- lanthanum tantalate in P-4m2: DFT (PBE) conventional cell volume (6 atoms) 76.65 Å³
- 1T-ZrS2 in P-3m1: vdW-DF-cx unit cell volume 66.27 Å³, number of formula units Z 1
- RuBiO3 in R3m: DFT (PBEsol) unit-cell volume (hexagonal axes) 188.3 Å³, number of formula units Z 3
- CaSr2GeO in P4/mmm: r²SCANh volume of the unit cell 120.1 Å³, number of formula units Z 1
- defect stannite zinc gallium selenide in I-42m: r2SCAN meta-GGA unit cell volume (14 atoms) 336.4 Å³, volume per atom 24.03 Å³
- La3SrTe4 in R-3m: r²SCAN+rVV10 unit-cell volume (hexagonal axes) 826.1 Å³, number of formula units Z 3, volume per atom 34.42 Å³
- InMoTa2 in Fm-3m: DFT (PBE) cell volume V (16 atoms) 291.7 Å³
- CaF2 in Fm-3m: revTPSS unit cell volume 164.0 Å³, number of atoms in the cell 12
- TiAgScSe4 in Imma: r2SCAN meta-GGA cell volume V (28 atoms) 667.3 Å³
- Ti2Cl3I3 in Amm2: rev-vdW-DF2 volume of the conventional unit cell (16 atoms) 480.5 Å³
- Ga3InNSb3 in P3m1: HISS volume of the unit cell 202.0 Å³, number of atoms in the cell 8, volume per atom 25.26 Å³
- Ni8AgSn3 in P-6m2: PET-OMat-S (machine-learned potential) conventional cell volume (Z = 1) 165.4 Å³